Crystal & Space group & Functional & Result \\
\hline
TlFeSe$_{2}$ & C2/m & r2SCAN meta-GGA & cell volume 435.0 Å³; number of atoms in the cell 16; volume per atom 27.19 Å³ \\
Sr$_{2}$RhSn & Amm2 & r2SCAN meta-GGA & cell volume (8 atoms) 248.9 Å³; volume per atom 31.11 Å³ \\